1. TlAgCd2Te3 in P63/mmc, (20-21) surface: r2SCAN+rVV10 surface energy 0.32 J m⁻²
2. Ba₂Ca₂Sb₂O in I4/mmm, negative charge carriers (e⁻): r2SCAN + SOC (remark: The undoped crystal's own electrons and holes change the coefficient by 10 μV/K or more up to 10¹⁸ per cm³ at 600 K and up to 10¹⁸ at 900 K, and the second set's often at heavier doping and lower temperature too. Those values hang on the gap, and on giving electrons and holes the same relaxation time. r2SCAN usually makes a gap too narrow. HSE06 gives these bands a gap of 0.72 eV) S at carrier concentration 1e+18 cm⁻³ and T = 300 K -322 uV/K, S at carrier concentration 1e+19 cm⁻³ and T = 300 K -145 uV/K, S at carrier concentration 1e+20 cm⁻³ and T = 300 K -43 uV/K
3. LiCuHgSnS₄ in I-4: AM05 direction-averaged hole mass mh (harmonic mean) 0.333 m_0
4. NaDySe₂ (sodium dysprosium selenide) in R-3m, hole carriers: r2SCAN + SOC maximum PF/τ at 300 K with a Seebeck coefficient of at least 100 μV/K in magnitude 6.5 ×10¹⁰ W/(m K² s)
5. Ba₅(BO₃)₃Br in C222₁: r2SCAN electronic contribution to the dielectric constant from r2SCAN 3.16
6. YNiAuZn intermetallic in R3m, biaxially strained by +0.75% in the (0001) plane: PBEsol lowest optical-branch frequency at the BZ center (negative for an imaginary mode) 88.63 cm^-1
7. RbK(BH4)2 in R-3m: HSE06 theoretical bandgap energy 7.36 eV
8. Li2Ba7Sn2P12O40 in P-1: PBEsol (remark: doubtful) direction-averaged hole mass mh (harmonic mean) 5.067 m_0
9. FeSbO₂F₂ in C2/c: r2SCAN+U mean Bader atomic volume of iron 7.4 Å³, mean Bader atomic volume of antimony 19.2 Å³, mean Bader atomic volume of oxygen 13.4 Å³, mean Bader atomic volume of fluorine 13.0 Å³
10. HfNbC₂ (hafnium niobium carbide) in R-3m, biaxially strained by +1% in the (11-20) plane: LDA average band velocity magnitude at EF 6.339 10⁵ m/s, energy difference ΔE with respect to the unstrained lattice 4.622 meV/atom, ⟨σ∥⟩ (tension positive) 6.279 GPa
11. Cs₂S₂O₃·H₂O in C2/m: r2SCAN hole Fröhlich parameter αh 18.6, average LO phonon energy 26 meV
12. C₆H₁₀O₃ in P3₂: HSE06 theoretical bandgap energy 6.28 eV
13. tetragonal platinum(II) sulfide (112) on wurtzite-derived Zn₂PN₃(100): r2SCAN+rVV10 with HSE06 band edges VBO (PtS − Zn₂PN₃) 0.737 eV, CBO (PtS − Zn₂PN₃) -1.91 eV
14. FeCoPd₄ intermetallic in C2/m: r2SCAN E_form -0.09 eV atom⁻¹
15. VCu6Zn5 in Cmmm: r2SCAN unscreened plasma frequency 3.57 eV, vF,rms 4.72 ×10⁵ m/s, resistivity–mean free path product (ρλ) 20.1 ×10⁻¹⁶ Ω m², lowest free-carrier plasma energy 3.37 eV, largest principal value of ωp 3.73 eV, ρλ product along the best axis 17.5 ×10⁻¹⁶ Ω m²
16. C₁₂H₈CoN₄ in C2/c: r2SCAN+rVV10 modulus of rigidity 11.9 GPa, Young's modulus 30.0 GPa, Poisson coefficient 0.26, calculated density 1.73 g/cc, bulk modulus of elasticity 8.8 GPa, universal anisotropic index 16